DFT results

Task: estimate the LDA result for NNbOPd (space group P4/nmm) (with the lattice vectors of NbNiNO).
Answer: computed band-gap energy 0.00 eV